First-principles data

When TiFe₂Si₃ in Cmmm is calculated with PBEsol+DMFT, the largest lasting moment of a d shell in the paramagnet is 0.182 μB, the largest instantaneous moment of a d shell is 1.656 μB and the mass enhancement of the quasiparticles is 1.239. When CoAl₅ in P3̄m1 (keeping the PtAl₅ lattice) is calculated with PBEsol+DMFT, the largest lasting moment of a d shell in the paramagnet is 0.421 μB, the largest instantaneous moment of a d shell is 1.442 μB and the mass enhancement of the quasiparticles is 1.556. We ran PBEsol+DMFT on MoNiRu in P6̄m2 and found that its largest lasting moment of a d shell in the paramagnet is 0.185 μB, its largest instantaneous moment of a d shell is 1.788 μB and its mass enhancement of the quasiparticles is 1.310. When CrRhPd₆ in P4/mmm (-1% (110) biaxial strain) is calculated with PBEsol+DMFT, the largest lasting moment of a d shell in the paramagnet is 4.118 μB and the largest instantaneous moment of a d shell is 4.245 μB.